Calculated properties

[DFT-r2SCAN] NaVO2 (space group C2/m): volume of the conventional unit cell = 82.64 Å³, number of atoms in the cell = 8, volume per atom = 10.33 Å³
[DFT-PBEsol] cubic LiMgPdSn (space group F-43m): volume of the conventional unit cell = 265.4 Å³, number of atoms in the cell = 16
[DFT-r2SCAN] hexagonal Al3CTa5 (space group P63/mcm): volume of the conventional unit cell = 277.4 Å³, number of atoms in the cell = 18
[PET-OMAD-S (machine-learned potential)] orthorhombic Pt12Ta3V (space group Fmm2): volume of the conventional unit cell = 967.4 Å³, number of formula units Z = 4